Computed values

## ordered BaZnGe0.5Si0.5 (P-6m2)
DFT-r2SCAN results
Ba-site Vzz: -6.30 ×10²¹ V/m²
(Vxx − Vyy)/Vzz at the Ba site: 0.00
unsigned quadrupole coupling constant (QCC) of Ba: 36.0 MHz
frequency of the uppermost Ba NQR line: 18.0 MHz
Ge-site Vzz: -3.53 ×10²¹ V/m²
(Vxx − Vyy)/Vzz at the Ge site: 0.00

## PtNaPS4 (I4/mcm)
DFT-r2SCAN results
cohesive energy with SOC: 3.70 eV/atom

## Pt4TiHf2Sb4 (I-42m), calculated at 300 K
DFT-r2SCAN results
a-axis κph within one 100 nm crystallite: 5.3 W/(m·K)
lattice contribution to the thermal conductivity along b within one grain of size 100 nm: 5.3 W/(m·K)
intragranular κ_lat along the c axis (grain size 100 nm): 3.9 W/(m·K)

## C17H14O3S (P-1)
r²SCAN+rVV10 results
S-site Vzz: 8.24 ×10²¹ V/m²
(Vxx − Vyy)/Vzz at the S site: 0.08
unsigned quadrupole coupling constant (QCC) of S: 13.8 MHz
frequency of the uppermost S NQR line: 6.92 MHz